First-principles data

Compound	Space group	Functional	Remark	Result
film of TaC (100) (Fm-3m) on ZnSb2O6 (100) (P4_2/mnm)	-	r²SCAN+rVV10	this method failed a lab check: work of separation	separation work 2.30 J/m^2
PbK6Br8	R-3	r²SCAN+rVV10	-	avg. Bader vol. (K) 21.7 Å^3; avg. Bader vol. (Pb) 24.6 Å^3; avg. Bader vol. (Br) 42.5 Å^3